Computed values

Ba6RhN2I3 (C2/m) | r2SCAN+rVV10 | energy above the convex hull: 0.0 meV per atom | cohesion energy: 3.97 eV per atom | ρ_calc: 5.62 g cm⁻³ | ΔEf with SOC: -1.199 eV per atom
TiTaMo4 (Cmmm) | r²SCAN | ρλ figure of merit along the worst transport axis: 14.4 ×10⁻¹⁶ Ω m²
Li2BeSiSe4 (I-4) | r²SCAN | computed band gap: 3.14 eV
RuCuGa2 (P4/mmm) | PBEsol | elastic Debye temperature θD: 363.5 K
Ni8PtSi4B2 (I-42m) | r²SCAN | ΔEf: -0.50 eV per atom
Y3BS2 (Fddd) | r²SCAN | L* value: 60 | CIELAB a*: 7 | yellowness (b*): 5 | chroma (C*ab): 8
ordered Ta0.5Nb0.5C (R-3m) | r²SCAN | ΔEf: -0.67 eV per atom
La2Ru3Ge5 (Ibam), neutral Ru vacancy, site 8j at 0.09 0.65 0, Ru-rich | r²SCAN | unrelaxed formation energy E_f: 1.72 eV | variation of the total magnetic moment: 0.0 μB
ScHf3 (Pm-3m) | r²SCAN | compression modulus: 88 GPa
MgCdZnSe3 (P3m1) | HSE06 | computed minimum direct energy gap: 2.040 eV
BaPd4Ga6 (P-6m2) | r²SCAN | Ga 4p orbital occupancy per atom: 2.1 | occupied Ga 4p band centre relative to EF: -3.47 eV
NiAu (Pm-3m), fixed PdAu cell | PBEsol+DMFT | maximum dynamically screened moment of a d shell in the paramagnetic state: 0.670 μB | largest instantaneous d-shell magnetic moment: 1.037 μB | quasiparticle mass enhancement 1/Z: 4.762